Computed values

Compound, Symmetry, System, Method, Remark, Result
LiSn₂Te₃, P-3m1, -, r²SCAN+rVV10, -, mean atomic volume 28.7 Å^3/atom
ZnVP₂O₇, P2₁/c, -, r²SCAN+U, -, shortest P–O distance 1.50 Å; shortest Zn–O distance 1.95 Å; shortest V–O distance 2.11 Å
Cu₃Fe₄V₆O₂₄, P1, -, HSE, -, high-frequency relative permittivity 4.64; real part of the refractive index 2.15; birefringence 0.115; below-gap reflectance 0.134; electronic polarisability 60.1 Å³ per formula unit
Co₅Rh, Cmmm, -, r²SCAN, -, CIELAB lightness 84; a* coordinate in CIELAB color space 0.00; CIE 1976 b* coordinate 2; metric chroma C*_ab 2
Fe₃O₂F₄, C2, -, HSE, -, largest sphere-integrated Fe moment magnitude 3.99 Bohr magnetons; largest sphere-integrated O moment magnitude 0.23 Bohr magnetons
Sr₂Si₅N₈, Pmn2₁, -, HSE, -, unit-cell edge length a 5.701 Å; cell parameter along the b axis 6.829 Å; c-axis length 9.326 Å
Cs₄CdZnGe₂, C2/m, -, r²SCAN, -, min. Ge–1NN distance 2.412 Å; longest Ge–X distance (X = first-shell neighbor) 2.589 Å
zinc-blende Si₀.₅Ge₀.₅, F-43m, "P_Ge–Fᵢ complex, atomically ordered alloy", HSE, F_i can rearrange into a lower defect, "binding energy of the complex (Fermi level in the middle of the gap, energy cost of separating the pair) 0.61 eV; binding energy of the complex (Fermi level at the conduction band minimum, energy cost of separating the pair) 0.61 eV; binding energy of the complex (neutral defects, energy cost of separating the pair) 1.71 eV"
Mn₃Cr₃Sn₂O₁₆, Cm, -, r²SCAN+U, -, C44 49.2 GPa; C55 52.3 GPa; C66 81.4 GPa; C15 -2.9 GPa; C25 2.5 GPa; C35 0.5 GPa
BaCu₃In, I4mm, same cell size and shape as BaAg₃In, r²SCAN, without LO-TO splitting, highest Γ-point phonon frequency 129 cm⁻¹
hexagonal Mg(10-10)/cubic Ta₃Al₂C(100) interface, -, -, r²SCAN+rVV10, -, shortest nearest-neighbour distance across the interface 2.19 Å; work function of Mg minus that of Ta₃Al₂C -0.408 eV
Li5V(PO4)2F2, P21/c, -, r²SCAN+U, -, C46 0.6 GPa
LaSnO (100) surface, P4/nmm, "LaSnO-terminated, with LaSnO beneath", r²SCAN, -, directionally averaged tensile surface stress -0.9 N/m
Rb₃PdH₅, P4/mbm, "Na_Rb, Wyckoff position 4h (0.18, 0.68, 0.5), chemical potentials set by the host's decomposition phases", r²SCAN with HSE06 band edges, -, formation energy (E_F = E_g/2) 0.28 eV
La3MgAl2, P4/mmm, -, "r²SCAN, from the Fermi surface", -, ⟨ω_p⟩ 2.71 eV
C₅H₁₀Cl₄N₃O₂P₃, P-1, -, HSE, -, theoretical electronic band gap 5.77 eV